{"compound": "ScFeMo4", "space_group": "C2/m", "method": "r2SCAN", "mean distance d_avg of the 8 nearest atoms from the Fe site [angstrom]": 2.750}